DFT results

- InF [Pnma]: hybrid DFT (HSE06) bandgap calculated with spin–orbit coupling (SOC) 0.00 eV
- In3Bi [I4/mmm]: hybrid DFT (HSE06) bandgap calculated with spin–orbit coupling (SOC) 0.00 eV
- CrIrPt2 [P4/mmm]: DFT (r2SCAN) bandgap calculated with spin–orbit coupling (SOC) 0.00 eV
- Ca6Co2Sn7 [C2/m]: DFT (r2SCAN) bandgap calculated with spin–orbit coupling (SOC) 0.00 eV